| Compound | Symmetry | Method | Result |
|---|---|---|---|
| ThRuGa2 | P21/m | r2SCAN meta-GGA | n(Th 6d) per atom summed over filled states 2.7; centroid of the occupied Th 6d PDOS (E$_{F}$ = 0) -3.19 eV; n(Th 5f) per atom summed over filled states 0.7; centroid of the occupied Th 5f PDOS (E$_{F}$ = 0) -1.87 eV; n(Ru 4d) per atom summed over filled states 7.3; centroid of the occupied Ru 4d PDOS (E$_{F}$ = 0) -2.51 eV |
| Er3Cu4Ge4 | Immm | r2SCAN meta-GGA | n(Ge 4p) per atom summed over filled states 3.3; centroid of the occupied Ge 4p PDOS (E$_{F}$ = 0) -3.07 eV |
| half-Heusler TiNiSn | F-43m | r2SCAN meta-GGA | n(Ti 3d) per atom summed over filled states 2.9; occupied Ti 3d band centre relative to the VBM -1.56 eV; n(Ni 3d) per atom summed over filled states 8.8; occupied Ni 3d band centre relative to the VBM -2.20 eV; n(Sn 5s) per atom summed over filled states 1.4; occupied Sn 5s band centre relative to the VBM -7.73 eV |
| Ca$_{2}$Pt$_{3}$Y$_{2}$ | R$\bar{3}$m, #166 | r2SCAN meta-GGA | n(Y 4d) per atom summed over filled states 2.1; centroid of the occupied Y 4d PDOS (E$_{F}$ = 0) -2.74 eV; n(Pt 5d) per atom summed over filled states 9.2; centroid of the occupied Pt 5d PDOS (E$_{F}$ = 0) -3.31 eV |
| GaInMgO$_{4}$ | R3m, #160 | r2SCAN meta-GGA | n(In 5s) per atom summed over filled states 0.6; occupied In 5s band centre relative to the VBM -4.16 eV; n(In 5p) per atom summed over filled states 0.7; occupied In 5p band centre relative to the VBM -2.50 eV; n(Ga 4s) per atom summed over filled states 0.5; occupied Ga 4s band centre relative to the VBM -5.53 eV |
| CaO$_{3}$Se | Pnma, #62 | r2SCAN meta-GGA | n(Se 4p) per atom summed over filled states 2.1; occupied Se 4p band centre relative to the VBM -4.88 eV; n(O 2p) per atom summed over filled states 5.0; occupied O 2p band centre relative to the VBM -2.67 eV |
| CdIn$_{2}$SeTe$_{3}$ | P1, #1 | r2SCAN+rVV10 | n(Cd 4d) per atom summed over filled states 10; occupied Cd 4d band centre relative to the VBM -8.26 eV; n(In 5s) per atom summed over filled states 1.1; occupied In 5s band centre relative to the VBM -5.86 eV; n(In 5p) per atom summed over filled states 1.7; n(Te 5s) per atom summed over filled states 1.8 |
| Nb$_{2}$PtRh | P4/mmm, #123 | r2SCAN meta-GGA | n(Nb 4d) per atom summed over filled states 4.2; centroid of the occupied Nb 4d PDOS (E$_{F}$ = 0) -2.46 eV; n(Rh 4d) per atom summed over filled states 8.2; centroid of the occupied Rh 4d PDOS (E$_{F}$ = 0) -2.91 eV; n(Pt 5d) per atom summed over filled states 8.8; centroid of the occupied Pt 5d PDOS (E$_{F}$ = 0) -4.15 eV |
| Rb3Tb2DyTe6 | C2/m | r2SCAN+rVV10 | n(Te 5p) per atom summed over filled states 4.8; occupied Te 5p band centre relative to the VBM -1.69 eV |
| pseudo-hollandite Cr$_{5}$Se$_{8}$Tl | - | r2SCAN meta-GGA | n(Tl 6s) per atom summed over filled states 1.9; occupied Tl 6s band centre relative to the VBM -5.41 eV; n(Tl 6p) per atom summed over filled states 0.8; n(Cr 3d) per atom summed over filled states 4.7; occupied Cr 3d band centre relative to the VBM -2.36 eV; n(Se 4p) per atom summed over filled states 4.6 |
| La$_{2}$Pt$_{3}$Si$_{5}$ | Ibam, #72 | r2SCAN meta-GGA | n(Si 3p) per atom summed over filled states 2.7; centroid of the occupied Si 3p PDOS (E$_{F}$ = 0) -4.17 eV |
| Rb2K2RuO4 | C2/m | r2SCAN meta-GGA | n(Rb 4p) per atom summed over filled states 5.9; occupied Rb 4p band centre relative to the VBM -11.18 eV; n(K 3p) per atom summed over filled states 5.9; occupied K 3p band centre relative to the VBM -13.62 eV; n(Ru 4d) per atom summed over filled states 6.0; occupied Ru 4d band centre relative to the VBM -3.17 eV |
| 3R-CuInO$_{2}$ | - | r2SCAN meta-GGA | n(Cu 3d) per atom summed over filled states 9.6; occupied Cu 3d band centre relative to the VBM -1.18 eV; n(In 5s) per atom summed over filled states 0.6; occupied In 5s band centre relative to the VBM -6.62 eV; n(In 5p) per atom summed over filled states 0.8; occupied In 5p band centre relative to the VBM -4.80 eV |
| Cu$_{3}$Pt$_{4}$Sb | I4/mmm, #139 | r2SCAN meta-GGA | n(Pt 5d) per atom summed over filled states 9.1; centroid of the occupied Pt 5d PDOS (E$_{F}$ = 0) -3.52 eV; n(Cu 3d) per atom summed over filled states 9.8; centroid of the occupied Cu 3d PDOS (E$_{F}$ = 0) -2.54 eV; n(Sb 5s) per atom summed over filled states 1.6; centroid of the occupied Sb 5s PDOS (E$_{F}$ = 0) -10.89 eV |
| AsFe$_{4}$Ni$_{15}$ | P4/mmm, #123 | r2SCAN meta-GGA | n(Fe 3d) per atom summed over filled states 6.6; centroid of the occupied Fe 3d PDOS (E$_{F}$ = 0) -3.87 eV; n(Ni 3d) per atom summed over filled states 8.8; centroid of the occupied Ni 3d PDOS (E$_{F}$ = 0) -2.46 eV; n(As 4s) per atom summed over filled states 1.7; centroid of the occupied As 4s PDOS (E$_{F}$ = 0) -12.62 eV |
| Li$_{7}$P$_{3}$S$_{11}$ | P$\bar{1}$, #2 | r2SCAN meta-GGA | n(P 3p) per atom summed over filled states 2.8; n(S 3p) per atom summed over filled states 4.8; occupied S 3p band centre relative to the VBM -2.04 eV |